We ran r2SCAN and r2SCAN+rVV10 on orthorhombic ZnCaSrSbAs (space group Cmc2_1) and found that its refractive index for light polarized along the a axis is 3.179, its index of refraction for b-polarized light is 3.096 and its refractive index for light polarized along the c axis is 3.069.